DFT results

compound  symmetry  functional  result
monoclinic Ba2FeO4  P2_1/c, No. 14  r2SCAN+U  average self-force constant of Ba 94 N/m; average self-force constant of Fe 473 N/m; average self-force constant of O 150 N/m
monoclinic RbAuCl4  C2/c, No. 15  r2SCAN+rVV10  average self-force constant of Rb 27 N/m; average self-force constant of Au 309 N/m; average self-force constant of Cl 93 N/m
tetragonal ZrNi2Si2  I4/mmm, No. 139  DFT-r2SCAN  average self-force constant of Zr 129 N/m; average self-force constant of Ni 172 N/m; average self-force constant of Si 225 N/m
trigonal MnPtTeO6  P-31c, No. 163  r2SCAN+U  average self-force constant of Mn 101 N/m; average self-force constant of Pt 739 N/m; average self-force constant of Te 673 N/m; average self-force constant of O 243 N/m
orthorhombic EuSn  Cmcm, No. 63  DFT-r2SCAN  average self-force constant of Eu 57 N/m; average self-force constant of Sn 80 N/m
monoclinic La3Si2O8Cl  C2/c, No. 15  DFT-r2SCAN  average self-force constant of La 176 N/m; average self-force constant of Si 753 N/m; average self-force constant of O 262 N/m; average self-force constant of Cl 62 N/m
pyrochlore Lu2Mn2O7  -  r2SCAN+U  average self-force constant of Lu 215 N/m; average self-force constant of Mn 432 N/m; average self-force constant of O 226 N/m
cubic Cd2Sb2O7  Fd-3m, No. 227  DFT-r2SCAN  average self-force constant of Cd 114 N/m; average self-force constant of Sb 600 N/m; average self-force constant of O 230 N/m